{"formula": "CoKO8Tc2", "sg": "P-3", "xc": "HSE", "calculated spin-resolved band gap (one channel) [eV]": 3.86}
{"formula": "Cs11O13Sb3", "sg": "P-1", "case": "O(i)", "xc": "r²SCAN", "O binding energy (one added atom) [eV]": 1.17, "relaxation volume Ω_rel of an interstitial oxygen atom [Å^3]": 13.4, "net cell magnetic moment change ΔM for one added O atom [Bohr magnetons]": 0.00}
{"formula": "BiS2 (bismuth disulfide)", "sg": "C2/m", "case": "CB electrons", "xc": "r2SCAN with spin–orbit coupling", "remark": "The undoped crystal's own electrons and holes change the coefficient by 10 μV/K or more up to 10¹⁸ per cm³ at 900 K, and the second set's often at heavier doping and lower temperature too. Those values hang on the gap, and on giving electrons and holes the same relaxation time. r2SCAN usually makes a gap too narrow. HSE06 gives these bands a gap of 1.47 eV", "(PF/τ)_max (300 K) [×10¹⁰ W/(m K² s)]": 11, "(PF/τ)_max (600 K) [×10¹⁰ W/(m K² s)]": 24, "(PF/τ)_max (900 K) [×10¹⁰ W/(m K² s)]": 34}
{"formula": "BeMgSe2", "sg": "I-42d", "case": "Se(i), defect formation energy minimized over growth conditions", "xc": "r2SCAN with HSE06 band edges", "remark": "further charges may be stable", "defect formation energy with EF halfway between the VBM and CBM [eV]": 1.98}
{"formula": "K3Cu2Cl9", "sg": "P-3m1", "xc": "r²SCAN", "energy separation to the next valence band of the same spin [eV]": 0.00}
{"formula": "LaScSe2", "sg": "R-3m", "case": "(11-20) surface plane, 15.9 Å thin film", "xc": "HSE12s", "DOS near EF (about ±0.2 eV) [states/eV per atom]": 0.542}
{"formula": "Au5Hf3", "sg": "P4/mmm", "xc": "r²SCAN", "real part of the dielectric constant at a wavelength of 633 nm": 4.4, "optical dielectric constant (imaginary part, 633 nm)": 18}
{"formula": "F2MgMnO8P2V", "sg": "P-1", "xc": "r2SCAN+U", "modulus of rigidity [GPa]": 60.1, "Young's modulus [GPa]": 152, "Poisson ratio": 0.26, "volumetric mass density [g cm⁻³]": 3.34, "bulk modulus under hydrostatic loading [GPa]": 100, "universal anisotropy index A^U": 1.0}
{"formula": "Ti4GaC2S", "sg": "P-6m2", "xc": "r²SCAN", "modulus of rigidity [GPa]": 131, "Young's modulus [GPa]": 310, "Poisson ratio": 0.19, "volumetric mass density [g cm⁻³]": 5.04, "bulk modulus under hydrostatic loading [GPa]": 165, "universal anisotropy index A^U": 0.01}
{"formula": "FeLaP2Rh", "sg": "I-4m2", "xc": "r²SCAN", "remark": "metallic, and in good metals electrons carry most of the heat", "B/G": 2.58, "P-wave velocity VP [km/s]": 4.75, "shear wave velocity [km/s]": 2.40, "average elastic wave velocity vm [km/s]": 2.69, "Debye characteristic temperature [K]": 310, "amorphous limit of the lattice thermal conductivity [W m-1 K-1]": 0.79}
{"formula": "LaSnZn", "sg": "P6_3/mmc", "case": "(10-10) surface plane, terminated by a half layer of La, with ZnSn beneath", "xc": "r²SCAN", "work function φ [eV]": 2.93}
{"formula": "As4BeGeMgSi", "sg": "I-4", "xc": "r²SCAN", "volumetric mass density [g cm⁻³]": 4.154, "average nearest-neighbor distance ⟨dNN⟩ [Å]": 2.364, "cell length a [Å]": 5.593, "c lattice constant [Å]": 11.08, "mean bond length between the Mg site and its 4 nearest neighbours [Å]": 2.545}
{"formula": "Y2MgVO6", "sg": "P21/c", "xc": "r2SCAN+U and HSE06", "εs": 21.4}
{"formula": "AuGe3La", "sg": "I4mm", "xc": "r²SCAN", "electric field gradient Vzz at La [×10²¹ V/m²]": -3.85, "asymmetry parameter of the electric field gradient at La": 0.00, "absolute value of eQV_zz/h at the lanthanum nucleus [MHz]": 19.2, "highest NQR transition frequency for La [MHz]": 4.11}
{"formula": "Ba2O6PbZr", "sg": "Fm-3m", "xc": "GGA-PBEsol", "Debye characteristic temperature from elastic data [K]": 438.4}
{"formula": "sinnerite (As4Cu6S9)", "xc": "r²SCAN", "linear pressure coefficient of Eg [meV/GPa]": -35.2, "calculated hydrostatic deformation potential of the gap (dE_g/dlnV) [eV]": 2.29, "calculated direct-gap volume deformation potential aV [eV]": 2.53, "bulk modulus under hydrostatic loading [GPa]": 65.2}
{"formula": "cadmium chloride (0001)/potassium nitrate (11-20)", "xc": "r2SCAN+rVV10 with HSE06 band edges", "valence band step from the substrate to the film [eV]": -1.22, "conduction band step from the substrate to the film [eV]": -1.41}
{"formula": "Al2Ba7O19Sc6", "sg": "P6_3/mmc", "xc": "r²SCAN", "Al–O nearest-neighbor distance [Å]": 1.73, "Sc–O nearest-neighbor distance [Å]": 2.06, "Ba–O nearest-neighbor distance [Å]": 2.66}
{"formula": "PSb2Sc6", "sg": "P-62m", "xc": "r²SCAN", "imaginary part of the interband dielectric function at 0.5 eV": 44, "imaginary part of the interband dielectric function at 0.75 eV": 28, "imaginary part of the interband dielectric function at 1 eV": 18, "imaginary part of the interband dielectric function at 1.25 eV": 19, "imaginary part of the interband dielectric function at 1.5 eV": 22, "imaginary part of the interband dielectric function at 2 eV": 14}
{"formula": "Ga3MgSr", "sg": "I-4m2", "xc": "r²SCAN", "electric field gradient Vzz at Sr [×10²¹ V/m²]": 3.10, "asymmetry parameter of the electric field gradient at Sr": 0.00, "absolute value of eQV_zz/h at the strontium nucleus [MHz]": 22.9, "highest NQR transition frequency for Sr [MHz]": 3.81, "electric field gradient Vzz at Mg [×10²¹ V/m²]": -1.41, "asymmetry parameter of the electric field gradient at Mg": 0.00}
{"formula": "BaLuSi4N7", "sg": "P63mc", "xc": "r²SCAN", "Si 3p electron count per atom (filled states)": 1.1, "barycentre of the filled part of the Si 3p band referenced to the valence band edge Ev [eV]": -4.92, "N 2p electron count per atom (filled states)": 4.5, "barycentre of the filled part of the N 2p band referenced to the valence band edge Ev [eV]": -3.27}
{"formula": "MgO5Sn2", "sg": "Cmcm", "case": "Al(Sn)", "xc": "r2SCAN with HSE06 band edges", "ZPL position for electron capture by a center of charge 0 [eV]": 2.17, "reorganisation energy λ for electron capture by a centre of charge 0 [eV]": 1.49, "average phonon energy ⟨ħω⟩ for electron trapping at a defect of charge 0 [meV]": 63, "Huang–Rhys factor (lower bound) for electron capture in the 0 charge state": 23.7, "configuration-coordinate crossing-point barrier for electron capture by the 0 charge state [eV]": 0.08}
{"formula": "Ag4Ga3", "sg": "R-3", "xc": "r²SCAN", "V/N [Å3/atom]": 17.3}
{"formula": "F2NaO2V", "sg": "P2_1", "case": "Mg(Na)", "xc": "HSE", "remark": "further charges may be stable", "(0/+) donor level above the valence band [eV]": 2.64, "(0/+) donor level below the conduction band [eV]": 1.22}